Calculated properties

BiAlIrO6 (#163) by r2SCAN => mean phonon frequency 373 1/cm, θD (from mean phonon frequency) 715 K, largest gap in the phonon spectrum 30 1/cm, ZPE 69.3 meV atom⁻¹, cv at 298 K 0.319 J/(g K)
BaAgCrSe3 (#11) by r2SCAN => average phonon frequency of the Ag atoms 92 1/cm, average phonon frequency of the Ba atoms 81 1/cm, average phonon frequency of the Cr atoms 190 1/cm, average phonon frequency of the Se atoms 135 1/cm